Computed values

Formula, Space group, Functional, Result
monoclinic Cd2Hg2ZnTe5, Cm, DFT (PBEsol), unit-cell volume 658.4 Å³; number of formula units Z 2
tetragonal LiCoPtAl4, P4/mmm, DFT (PBE), unit-cell volume 103.0 Å³; number of atoms in the cell 7
rhombohedral Cs2CrPu3O12, R-3m, DFT (r2SCAN), unit-cell volume (hexagonal axes) 916.4 Å³; number of formula units Z 3
orthorhombic Mn5Ir, Amm2, DFT (r2SCAN), unit-cell volume 133.7 Å³; number of atoms in the cell 12